* magnesium orthosilicate [Cmc2_1], Y substitutional on Mg (YMg) (4-fold site), substituted fraction x = 1/12: hybrid DFT (HSE06) (remark: doubtful: it includes the strain energy of another functional's geometry) substitution energy 2.12 eV
* Sr2Pb2ErCu3O8 [P4/mmm]: DFT (r2SCAN) volume 14.2 Å³/atom
* RbFeO6I [P312], at 5 GPa: DFT (PBEsol) largest spin moment on one atom 1.700 μB
* TiIn2C [P3m1]: DFT (r2SCAN) formation energy -0.14 eV/atom
* silver metagermanate [P2_12_12_1], temp. 300 K: DFT (r2SCAN) lattice thermal conductivity within one 100 nm grain (a) 1.4 W/(m K), lattice thermal conductivity within one 100 nm grain (b) 1.0 W/(m K), lattice thermal conductivity within one 100 nm grain (c) 1.2 W/(m K)
* FrRb2F3 [Immm]: hybrid DFT (HSE06) calculated least direct gap 6.69 eV, calculated band gap with spin-orbit coupling 6.45 eV, calculated least direct gap with spin-orbit coupling 6.48 eV
* CsTlCoCl4 [P21/m]: r²SCAN+U+rVV10 electron mass (at 11° from the normal to the ab plane) 37 m_e
* C5H11CoNO7S [P2_1]: r²SCAN+rVV10 and HSE06 (remark: signs depend on the cell's orientation) piezoelectric stress coefficient (e14) -0.03 C/m², piezoelectric stress coefficient (e16) 0.00 C/m², piezoelectric stress coefficient (e21) -0.07 C/m², piezoelectric stress coefficient (e22) -0.01 C/m², piezoelectric stress coefficient (e23) 0.03 C/m², piezoelectric stress coefficient (e25) 0.02 C/m²
* Cu3B7O13I [F-43c]: DFT (r2SCAN) energy above hull 14 meV/atom, cohesive energy 5.94 eV/atom, density 4.61 g/cm³, formation energy with spin-orbit coupling -2.051 eV/atom [experiment: density 4.608 g/cm³ (cubic boracite, X-ray density, X-ray diffraction)]
* Sc6RuIn5 [Cmmm]: DFT (r2SCAN) plasma frequency 1.99 eV, rms Fermi velocity 2.73 ×10⁵ m/s, resistivity times mean free path 37.6 ×10⁻¹⁶ Ω m², lowest plasma frequency 1.82 eV, highest plasma frequency 2.14 eV, resistivity times mean free path along best axis 33.5 ×10⁻¹⁶ Ω m²
* ScNb2Mn3 [P4/mmm], at 8 GPa: r²SCAN+SOC (remark: doubtful: the cells may be in different spin or electronic states, so their differences needn't come from the stated change) magnetic moment 0.23 μB/atom
* trinickel phosphide [I-4]: DFT (r2SCAN) formation energy -0.44 eV/atom [experiment: formation enthalpy -50.2 kcal/mol (298 K)]
* TlAcI [R-3m]: r²SCAN+rVV10 electron mass (in the ab plane) 0.49 m_e, electron mass (along c) 0.69 m_e
* La2NiZn7 [P-4m2]: DFT (r2SCAN) field gradient Vzz (La) -4.71 ×10²¹ V/m², field gradient's asymmetry (La) 0.67, quadrupole coupling size (La) 23.5 MHz, highest NQR line (La) 4.78 MHz, field gradient Vzz (Ni) 3.74 ×10²¹ V/m², field gradient's asymmetry (Ni) 0.00
* Heusler Co2FeGa, (1 1 1) face, terminated by half a plane of Ga over Co: DFT (r2SCAN) surface energy 2.62 J/m2
* SrRh2Sn2 [I4/mmm], (1 0 0) face, t_film = 6.6 Å: HISS work function 3.78 eV